Computed values

Task: estimate the HSE06 hybrid DFT result for Tl4Sr5O7 (space group C2/m).
Answer: formation enthalpy -1.91 eV/atom